DFT results

MgLaCu2 [P63/mmc] | DFT (r2SCAN) (remark: doubtful: it relaxed to a cell whose proportions differ from the given one's by over 8%) | cell volume V (8 atoms): 166.9 Å³
orthorhombic BaNaBr3 [#62] | DFT (r2SCAN) | conventional cell volume: 616.0 Å³ | number of formula units Z: 4